First-principles data

CaSn3 [Pm-3m]
functional: MACE-MPA-0 (machine-learned potential)
conventional cell volume (4 atoms): 108.8 Å³

TaRuBi [F-43m]
functional: GGA-PBEsol
unit cell volume (Z = 4): 242.1 Å³

TiSiC2 [P6_3mc]
functional: GGA-PBEsol
unit cell volume (8 atoms): 92.73 Å³

VOBr2 [Ama2]
functional: r2SCAN+U+rVV10
conventional cell volume (16 atoms): 341.1 Å³

Sc2FeAl4Ga2 [I4/mmm]
functional: SevenNet-l3i5 (machine-learned potential)
unit cell volume: 309.8 Å³
number of atoms in the cell: 18

Ti2NbSi2 [P4/mbm]
functional: rev-vdW-DF2
cell volume (10 atoms): 153.2 Å³

K3NiO2 [P4_12_12]
functional: r²SCAN
conventional cell volume: 498.5 Å³
number of formula units Z: 4

Ca3Zn4Sn2 [C2/m]
functional: r²SCAN
cell volume (18 atoms): 416.9 Å³